cubic Y2ZnIn [Fm-3m, cubic] was studied in AM05 (remark: doubtful: it includes the strain energy of another functional's geometry), where its ΔE (vs. P4/mmm phase) equals 16.30 meV per atom.